r²SCAN gives FeInZrSe3 (Cmcm) a hull distance of 124 meV atom⁻¹, an atomisation energy per atom of 4.28 eV/atom, a density of states at the Fermi energy of 0.24 per eV per atom, a bare Sommerfeld coefficient of 3.36 mJ/(mol K²) and a density ρ of 5.81 g/cc.
r²SCAN predicts that Sr2ScPt3As4 (P-4m2) has a hull distance of 104 meV atom⁻¹, an atomisation energy per atom of 4.65 eV/atom, a density of states at the Fermi energy of 0.29 per eV per atom, a bare Sommerfeld coefficient of 6.7 mJ/(mol K²), a density ρ of 8.83 g/cc and a ΔH_f (incl. SOC) of -1.023 eV/atom.
r²SCAN predicts that Sc4TiIn5 (P4/mmm) has a hull distance of 10 meV atom⁻¹, an atomisation energy per atom of 3.77 eV/atom, a density of states at the Fermi energy of 0.49 per eV per atom, a bare Sommerfeld coefficient of 11.5 mJ/(mol K²) and a density ρ of 6.16 g/cc.
r2SCAN+rVV10 predicts that La4As2TeS (Imma) has a hull distance of 33 meV atom⁻¹, an atomisation energy per atom of 5.59 eV/atom, a density of states at the Fermi energy of 0.38 per eV per atom, a bare Sommerfeld coefficient of 7.28 mJ/(mol K²), a density ρ of 6.09 g/cc and a ΔH_f (incl. SOC) of -2.008 eV/atom.
r2SCAN+rVV10 gives TaVSe4 (C2/m) a hull distance of 2 meV atom⁻¹, an atomisation energy per atom of 4.93 eV/atom, a density of states at the Fermi energy of 0.19 per eV per atom, a bare Sommerfeld coefficient of 2.70 mJ/(mol K²), a density ρ of 6.94 g/cc and a ΔH_f (incl. SOC) of -0.917 eV/atom.
r2SCAN+rVV10 gives ZnSn3Sb4 (R3m) a hull distance of 102 meV atom⁻¹, an atomisation energy per atom of 2.85 eV/atom, a density of states at the Fermi energy of 0.17 per eV per atom, a bare Sommerfeld coefficient of 3.20 mJ/(mol K²), a density ρ of 5.34 g/cc and a ΔH_f (incl. SOC) of 0.055 eV/atom.
r²SCAN gives Ni9Sn2Te (P4/mmm) a hull distance of 81 meV atom⁻¹, an atomisation energy per atom of 4.28 eV/atom, a density of states at the Fermi energy of 0.62 per eV per atom, a bare Sommerfeld coefficient of 17.6 mJ/(mol K²), a density ρ of 9.80 g/cc and a ΔH_f (incl. SOC) of -0.051 eV/atom.
r²SCAN predicts that Ti3CuAl3Ge2 (P-62m) has a hull distance of 62 meV atom⁻¹, an atomisation energy per atom of 4.52 eV/atom, a density of states at the Fermi energy of 0.34 per eV per atom, a bare Sommerfeld coefficient of 7.20 mJ/(mol K²) and a density ρ of 5.27 g/cc.
r²SCAN predicts that Pa2CH2 (P-3m1) has a hull distance of 0.0 meV atom⁻¹, an atomisation energy per atom of 5.51 eV/atom, a density of states at the Fermi energy of 0.51 per eV per atom, a bare Sommerfeld coefficient of 6.00 mJ/(mol K²), a density ρ of 11.54 g/cc and a ΔH_f (incl. SOC) of -0.537 eV/atom.
r²SCAN predicts that WRu2Ir (Ama2) has a hull distance of 13 meV atom⁻¹, an atomisation energy per atom of 7.15 eV/atom, a density of states at the Fermi energy of 0.63 per eV per atom, a bare Sommerfeld coefficient of 5.92 mJ/(mol K²), a density ρ of 16.96 g/cc and a ΔH_f (incl. SOC) of -0.224 eV/atom.
r²SCAN predicts that HfCu2Ga2 (P4/nmm) has a hull distance of 83 meV atom⁻¹, an atomisation energy per atom of 4.23 eV/atom, a density of states at the Fermi energy of 0.36 per eV per atom, a bare Sommerfeld coefficient of 4.25 mJ/(mol K²), a density ρ of 9.79 g/cc and a ΔH_f (incl. SOC) of -0.260 eV/atom.
r²SCAN predicts that Ti8CN7 (Fm-3m) has a hull distance of 1 meV atom⁻¹, an atomisation energy per atom of 6.75 eV/atom, a density of states at the Fermi energy of 0.38 per eV per atom, a bare Sommerfeld coefficient of 14.4 mJ/(mol K²) and a density ρ of 5.36 g/cc.